Simulation summary

## B$_{2}$NAs (space group P$\bar{4}$m2), +1% (100) biaxial strain
revTPSS results
energy relative to the unstrained cell: 2.820 meV/atom
mean in-plane stress, positive in tension: 4.902 GPa

## Cd(OH)$_{2}$ (space group P$\bar{3}$m1)
hybrid DFT (HSE06) results
calculated least direct gap: 3.83 eV

## Ga2TeSe (space group P3m1)
r²SCAN+D3(BJ) results
hole mass (harmonic mean over directions): 0.175 m_e

## HfVGe$_{2}$ (space group P4/mmm)
DFT-PBE results
remark: not the ground state
volume: 18.4 Å³ per atom